Computed values

When holes in Ba2NbN3 (space group C2/c) is calculated with r2SCAN with spin–orbit coupling, the Seebeck coefficient S at T = 600 K and doping concentration 1e+18 cm⁻³ is 767 μV K⁻¹, the Seebeck coefficient S at T = 600 K and doping concentration 1e+19 cm⁻³ is 569 μV K⁻¹, the Seebeck coefficient S at T = 600 K and doping concentration 1e+20 cm⁻³ is 372 μV K⁻¹ and the Seebeck coefficient S at T = 600 K and doping concentration 1e+21 cm⁻³ is 187 μV K⁻¹.
We ran HSE06, on the structure from r2SCAN+rVV10 on Sn8Si4TeSe5S10 (space group P1) and found that its optical dielectric constant ε∞ calculated with HSE06 is 7.55.
When cubic ScMo2Al (space group F-43m) is calculated with r²SCAN, the interband contribution to ε2 at 0.5 eV is 68, the interband contribution to ε2 at 0.75 eV is 76, the interband contribution to ε2 at 1 eV is 73, the interband contribution to ε2 at 1.25 eV is 51, the interband contribution to ε2 at 1.5 eV is 31 and the interband contribution to ε2 at 2 eV is 20.
We ran r2SCAN shifted to the HSE06 gap on monoclinic Ho2Te4O11 (space group C2/c) (remark: 4f levels left out) and found that its threshold energy for direct absorption of 1 per micrometer is 4.73 eV, its theoretical optical absorption onset relative to Eg is 0.11 eV, its threshold energy for direct absorption of 10 per micrometer is 4.85 eV, its α at 589 nm (direct transitions only) is 0.00 per μm and its ideal solar cell efficiency η (thickness L = 0.5 μm, direct absorption) is 0.0 %.
We ran r²SCAN on trigonal PbTiTeO6 (space group P-31c) and found that its splitting of the top two valence bands is 1.18 eV.
When VMoC2 (space group R3m) is calculated with HSE, the incompressibility is 363 GPa.
When Nb3Ga/4H-SiC(0001) is calculated with r2SCAN with HSE06 band edges (remark: this method failed its lab check), the ΦBn is 1.05 eV and the ΦBp is 2.08 eV.
When CrRhBr6 (space group C2) is calculated with r2SCAN+U+rVV10, the site-projected magnetic moment of Cr is 2.89 Bohr magnetons.
When a promethium atom occupying a cadmium lattice site in orthorhombic ordered Cd0.75Zn0.25O (space group Pmn2_1) (site 2a at 0 0.16 0, in the growth that favours it most) is calculated with r2SCAN with HSE06 band edges (remark: further charges may be stable; Its formation energy is below zero at every Fermi level, so either the crystal takes up this defect in bulk, or a competing phase that would limit it isn't listed), the formation energy E_f of the defect with charge +1 for a Fermi level at the top of the valence band is -1.83 eV.
When hexagonal ScRhAu (space group P6_3/mmc) is calculated with r²SCAN, the principal EFG component Vzz at the Sc site is 1.53 ×10²¹ V/m², the EFG asymmetry parameter η at the Sc site is 0.00, the absolute value of the nuclear quadrupole coupling constant of scandium is 8.15 MHz, the position of the highest-frequency peak in the scandium NQR spectrum is 1.75 MHz, the principal EFG component Vzz at the Rh site is 7.80 ×10²¹ V/m² and the EFG asymmetry parameter η at the Rh site is 0.00.
We ran r²SCAN on rhombohedral AuInSe2 (space group R3m) (on the lattice of TlInSe2) (remark: doubtful) and found that its mean nearest-neighbor separation is 2.620 Å and its mean bond length between the Au site and its 6 nearest neighbours is 3.202 Å.
We ran r²SCAN on monoclinic Pd4AuIn (space group C2/m) (remark: metallic, and in good metals electrons carry most of the heat) and found that its B/G is 3.63, its longitudinal sound velocity is 4.19 km/s, its S-wave velocity VS is 1.88 km/s, its Debye-averaged speed of sound is 2.12 km/s, its TD is 251 K and its minimum lattice thermal conductivity κ_min is 0.70 W/(m K).